When C4 Hf2 Nb1 Ta1 (space group Pmmm, no. 47) is calculated with DFT (r2SCAN), the cell volume is 102.6 Å³ and the number of formula units Z is 1.

When Bi1 Cs1 Li4 Rb1 Sb1 (space group Pmm2, no. 25) is calculated with DFT-LDA, the unit cell volume is 233.2 Å³ and the number of atoms in the cell is 8.

We ran DFT (PBEsol) on rutile (TiO2) and found that its cell volume V is 62.30 Å³, its number of formula units Z is 2 and its volume per atom is 10.38 Å³.

When N1 Ti2 (space group R-3m, no. 166) is calculated with DFT-LDA, the volume of the conventional unit cell (hexagonal axes, Z = 3) is 107.3 Å³.

When Bi1 Sb1 Se2 Te1 (space group R3m, no. 160) is calculated with PBEsol+D3, the volume of the conventional unit cell (hexagonal axes, Z = 3) is 422.4 Å³ and the volume per atom is 28.16 Å³.

We ran DFT-LDA on Al2 Ca1 Ni3 (space group P6/mmm, no. 191) and found that its unit cell volume (Z = 1) is 85.34 Å³.

We ran r2SCAN+rVV10 on Rb1 Sb4 Zn4 (space group Cmmm, no. 65) and found that its unit cell volume (18 atoms) is 545.0 Å³ and its volume per atom is 30.28 Å³.

When Ge1 Pb2 Sn1 Te4 (space group Cm, no. 8) is calculated with r2SCAN+rVV10, the volume of the conventional unit cell is 511.0 Å³, the number of formula units Z is 2 and the volume per atom is 31.94 Å³.

We ran BLYP on YTaN2 (space group R-3m) and found that its cell volume (hexagonal axes, 12 atoms) is 152.9 Å³ and its volume per atom is 12.75 Å³.

When Ga1 La1 Mg1 Zn2 (space group I-4m2, no. 119) is calculated with DFT (r2SCAN), the unit cell volume (10 atoms) is 208.5 Å³.

We ran DFT (PBEsol) on Al1 Cu1 In4 Se8 (space group P-42m, no. 111) and found that its unit cell volume is 371.8 Å³ and its number of atoms in the cell is 14.

We ran DFT (r2SCAN) on Al1 Cu1 F6 (space group R-3, no. 148) and found that its volume of the unit cell (hexagonal axes) is 253.8 Å³, its number of atoms in the cell is 24 and its volume per atom is 10.58 Å³.

When In2 S3 (space group Imm2, no. 44) is calculated with r2SCAN+rVV10, the unit cell volume (Z = 2) is 258.7 Å³.

We ran r2SCAN+D3(BJ) on H2 I1 Na1 (space group Pmmn, no. 59) and found that its unit cell volume is 192.0 Å³ and its number of formula units Z is 2.

When AgHg2GaS4 (space group I-42m) is calculated with hybrid DFT (HSE06), the cell volume is 381.4 Å³ and the number of atoms in the cell is 16.

We ran DFT (r2SCAN) on chalcopyrite CdGeP2 and found that its conventional cell volume (Z = 4) is 359.3 Å³.